Calculated properties

cubic InAs(110)/orthorhombic GeS(100) by r²SCAN+rVV10 with HSE06 band edges -> Ev(InAs) - Ev(GeS) 0.01 eV, Ec(InAs) - Ec(GeS) -1.39 eV
Mg2 S3 Te1 Zn2 (R3m), (0001)-plane biaxial strain: -0.75% by SevenNet-l3i5 (machine-learned potential) -> total energy per atom referenced to zero strain 0.752 meV atom⁻¹, mean in-plane stress (negative in compression) -0.674 GPa
scandium rhodium phosphide Sc3Rh7P4 (C2/m) by DFT-r2SCAN -> small-sphere absorption in water over the 400–700 nm range 13 μm²/μm³, small-sphere absorption in water over the 700–1350 nm range 4.6 μm²/μm³
Nb (columbium) (Fddd), at 9 GPa by GAM -> lowest zone-center optical phonon frequency (negative if imaginary) 41.40 cm⁻¹
calcium nickel silicide CaNiSi3 (I4mm), (100) face, 6.1-Å-thick slab by BEEF-vdW -> work function Φ 4.26 eV
CaLa4S5 (I4/m) by r²SCAN+rVV10 -> n(La 5d) per atom summed over filled states 2.1, n(La 4f) per atom summed over filled states 0.2, occupied La 4f band centre relative to EF -2.72 eV, n(S 3p) per atom summed over filled states 4.6, occupied S 3p band centre relative to EF -4.61 eV
Co1 N2 O1 Sr3 (P4/mmm) by DFT-r2SCAN -> u_rms of Sr along c at 298 K 0.079 Å, 298 K rms displacement ⟨u_⊥c²⟩^(1/2) of strontium atoms 0.083 Å, u_rms of Co along c at 298 K 0.073 Å, 298 K rms displacement ⟨u_⊥c²⟩^(1/2) of cobalt atoms 0.090 Å, u_rms of O along c at 298 K 0.085 Å, 298 K rms displacement ⟨u_⊥c²⟩^(1/2) of oxygen atoms 0.104 Å
oldhamite (calcium monosulfide), La substitutional on Ca (La_Ca) by r²SCAN with HSE06 band edges -> (+/0) charge transition level above the VBM 3.37 eV, donor ionization energy (+/0) 0.05 eV
AgNbO3 (Pbcm) by DFT-r2SCAN -> me*[001] 0.39 m0, electron effective mass me* along the b direction 0.86 m0, a-axis electron effective mass 1.1 m0
intermetallic LaRh2Zn2 (I4/mmm) by DFT-r2SCAN -> mean atomic volume 18.4 Å³/atom
lithium cobalt arsenide LiCoAs (P4/nmm) by DFT-r2SCAN -> density of states at the Fermi level 0.54 per eV per atom
intermetallic Mg3In4Sn (C2/m) by DFT-r2SCAN -> elastic constant C11 56.9 GPa, elastic constant C12 41.3 GPa, elastic constant C13 40.7 GPa, elastic constant C22 57.9 GPa, elastic constant C23 38.6 GPa, elastic constant C33 67.0 GPa
intermetallic CoPt4Cu (P4/mmm) by DFT-r2SCAN -> zz component of the Co electric-field-gradient tensor in its principal axis system -6.10 ×10²¹ V/m², η of the EFG at Co 0.00, magnitude of CQ(Co) 62.0 MHz, highest-frequency Co NQR line 13.3 MHz, zz component of the Cu electric-field-gradient tensor in its principal axis system -1.14 ×10²¹ V/m², η of the EFG at Cu 0.00
RbAgF3 (I4/mcm) by r²SCAN + spin-orbit coupling (remark: The undoped crystal's own electrons and holes change the coefficient by 10 μV/K or more up to 10²¹ per cm³ at 300 K, up to 10²¹ at 600 K and up to 10²¹ at 900 K, and the second set's often at heavier doping and lower temperature too. Those values, of which some even have their sign reversed, hang on the overlap, and on giving electrons and holes the same relaxation time. r2SCAN can close a real gap. HSE06 gives these bands no gap) -> thermoelectric power of the undoped crystal at 300 K with density-of-states scattering 12 μV K⁻¹, thermoelectric power of the undoped crystal at 600 K with density-of-states scattering 24 μV K⁻¹, thermoelectric power of the undoped crystal at 900 K with density-of-states scattering 25 μV K⁻¹
intermetallic Zr2Ti2In (I4/mmm) by DFT-r2SCAN -> average atomic basin volume of zirconium from Bader analysis 20.9 Å³, average atomic basin volume of titanium from Bader analysis 17.3 Å³, average atomic basin volume of indium from Bader analysis 25.8 Å³
Bi5O7(NO3) (P21/c), interstitial Li, in equilibrium with the phases into which the crystal would decompose by r²SCAN with HSE06 band edges (remark: further charges may be stable) -> formation energy in the +1 charge state with the Fermi level at the valence band maximum -0.80 eV